Calculated properties

Ca$_{3}$Ni$_{6}$SiB$_{2}$ (R$\bar{3}$m, no. 166); DFT (r2SCAN); plasma frequency 2.96 eV; rms Fermi velocity 3.46 ×10⁵ m/s; resistivity times mean free path 21.4 ×10⁻¹⁶ Ω m²; lowest plasma frequency 2.28 eV; highest plasma frequency 4.00 eV; resistivity times mean free path along best axis 12.8 ×10⁻¹⁶ Ω m²
BaIn$_{4}$Bi$_{2}$ (C2/m, no. 12); DFT (r2SCAN); lowest optical phonon at the zone centre (negative if imaginary) 27.81 cm⁻¹
half-Heusler ZrNiGe (F-43m), electrons; HSE06 with spin–orbit coupling; Seebeck coefficient at 900 K (doping 1e+18 per cm³) -279 μV/K; Seebeck coefficient at 900 K (doping 1e+19 per cm³) -466 μV/K; Seebeck coefficient at 900 K (doping 1e+20 per cm³) -293 μV/K; Seebeck coefficient at 900 K (doping 1e+21 per cm³) -118 μV/K
magnesium tetraphosphide (P4$_{1}$2$_{1}$2, no. 92); r2SCAN+rVV10; net magnetic moment 0.00 μB per atom
LaPd2Al (Pnma); DFT (r2SCAN); plasma frequency 2.66 eV; rms Fermi velocity 3.40 ×10⁵ m/s; resistivity times mean free path 25.6 ×10⁻¹⁶ Ω m²; lowest plasma frequency 2.53 eV; highest plasma frequency 2.82 eV; resistivity times mean free path along best axis 22.9 ×10⁻¹⁶ Ω m²
In2Al2NP3 (Amm2); DFT (r2SCAN) (remark: without LO-TO splitting); highest zone-center phonon frequency 589 cm⁻¹
Y3Tl3S3TeSe2 (Cm); r2SCAN0; volume 28.6 Å³ per atom
SnMoO2 (P2/c); r2SCAN+U; states at Fermi level with spin-orbit coupling 0.12 per eV per atom
U2O5 (C2/c); r2SCAN+U; electron density of states mass 4.0 m_e; effective density of conduction states at 300 K 2e+20 per cm³; distance to the next conduction band of its spin 0.07 eV; distance to the conduction bottom of the other spin 0.17 eV; hole density of states mass 20 m_e; effective density of valence states at 300 K 2.3e+21 per cm³
Cs$_{3}$MnO$_{3}$ (P$\bar{1}$, no. 2); r2SCAN+U; gap slope with pressure -27.1 meV/GPa; theoretical gap slope with log volume 0.74 eV; theoretical least direct gap slope with log volume 0.49 eV; log moment slope with log volume 0.07; hydrostatic bulk modulus 27.5 GPa
MgAsS2Br (C2/m); r2SCAN+rVV10; mean electron effective mass 0.46 electron masses
YNiSi3 (Cmmm); DFT (r2SCAN); highest phonon energy 60 meV
K$_{2}$Pu$_{2}$SnS$_{6}$ (C2/m, no. 12); r2SCAN+rVV10 shifted to the HSE06 gap; theoretical onset above band gap 0.38 eV; onset of direct absorption at 10 per μm 1.58 eV; direct absorption at 589 nm 22 per μm; efficiency of an ideal solar cell 0.5 μm thick by direct absorption 21.6 %
Cr(SH)S (Pnma, no. 62); DFT (r2SCAN); hole mass (along b) 0.75 m_e; hole mass (along a) 1.2 m_e; hole mass (along c) 1.6 m_e
Sc$_{2}$Co$_{5}$SnSi$_{2}$ (P4/mbm, no. 127); DFT (r2SCAN); site moments (Sc) -0.19 μB; site moments (Si) -0.03 μB
InAl$_{5}$As$_{4}$Sb$_{2}$ (P3m1, no. 156), point defect $\mathrm{Sn_{Al}}$ (site 4 of 5), 1 out of 20; MACE-MPA-0 (machine-learned potential); substitution energy 0.91 eV
millerite (nickel monosulfide) (R3m, no. 160); PBE0 (remark: in its own antiferromagnetic order); net magnetic moment 0.00 μB per atom
IrZn$_{2}$ (P4/mmm, no. 123); DFT (r2SCAN); elastic constant (C11) 254 GPa; elastic constant (C12) 29.5 GPa; elastic constant (C13) 116 GPa; elastic constant (C33) 284 GPa; elastic constant (C44) 89.2 GPa; elastic constant (C66) 16.7 GPa
TiSn$_{3}$O$_{8}$ (Immm, no. 71), point defect $\mathrm{v_{O}}$, Wyckoff site 8m, x = 0.24, y = 0, z = 0.19; r2SCAN with HSE06 band edges (remark: further charges may be stable); emission width at 300 K (hole capture at charge 0) 0.68 eV
amorphous Ti$_{0.85}$Bi$_{0.1}$W$_{0.05}$O$_{2}$; r2SCAN+rVV10 (remark: a learned potential made the glass; this method failed its lab check; its conductivities tend to be low); Allen-Feldman thermal conductivity at 300 K 1.06 W/(m K); thermal diffusivity at 300 K 0.410 mm²/s
wurtzite aluminum nitride (P6$_{3}$mc, no. 186); LAK; formation energy -1.55 eV per atom [experiment: formation enthalpy -318 kJ/mol (hexagonal, 298.15 K)]
TiHg (P4/nmm, no. 129); DFT (PBEsol); density of states within about 0.2 eV of the Fermi level 1.032 states/eV per atom; mean Fermi velocity 2.854 10⁵ m/s; spin polarisation near the Fermi level 17.18 %; largest spin moment on one atom 0.219 μB
breathing pyrochlore LiInCr$_{4}$S$_{8}$, transition: Curie; r2SCAN fit to orders; mean-field Curie temperature by the fit to orders 188 K; Curie-Weiss temperature by the fit to orders 188 K; magnon bandwidth by the fit to orders 53 meV; spin-wave stiffness by the fit to orders 20 meV Å²
ZrNi$_{15}$Si$_{4}$ (P4/mmm, no. 123); DFT (r2SCAN); reflectance (450 nm) 55 %; reflectance (550 nm) 64 %; reflectance (633 nm) 67 %; reflectance (650 nm) 67 %
CaInGaBi (Pmmm, no. 47); r2SCAN+rVV10; states at Fermi level with spin-orbit coupling 0.41 per eV per atom
Y$_{4}$IrTe$_{2}$S (P2/m, no. 10); r2SCAN+rVV10; plasma frequency 2.77 eV; rms Fermi velocity 3.66 ×10⁵ m/s; resistivity times mean free path 24.7 ×10⁻¹⁶ Ω m²; lowest plasma frequency 2.49 eV; highest plasma frequency 2.99 eV; resistivity times mean free path along best axis 21.2 ×10⁻¹⁶ Ω m²
C13H14CuN2O6 (P-1); r2SCAN+rVV10 shifted to the HSE06 gap; refractive index at long wavelengths 1.92; electronic permittivity 3.69; refractive index at 589 nm 2.18; birefringence at long wavelengths 0.756; birefringence at 589 nm 1.217; onset of direct absorption at 1 per μm 2.39 eV
Cu$_{2}$Mg(PO$_{4}$)$_{2}$ (P1, no. 1); r2SCAN+U+rVV10; density 4.06 g/cm³; energy above competing phases 0 meV/atom
Mg$_{3}$IrAl$_{3}$Ge$_{2}$ (P$\bar{6}$2m, no. 189), 193Ir Mössbauer spectrum; DFT (r2SCAN); isomer shift against Ir metal (Ir) 1.02 mm/s
Hf$_{3}$ZrCN$_{3}$ (Pm$\bar{3}$m, no. 221); DFT-LDA; volume 11.4 Å³ per atom
MAX-phase Zr$_{2}$InN; DFT (r2SCAN); colour CIELAB (L*) 79; colour CIELAB (a*) -3; colour CIELAB (b*) 2; colour CIELAB (C*) 3
CuAu-I-type GaSb$_{0.5}$As$_{0.5}$, neutral point defect $\mathrm{v_{As}}$, As-rich limit; r2SCAN+rVV10; unrelaxed formation energy 3.81 eV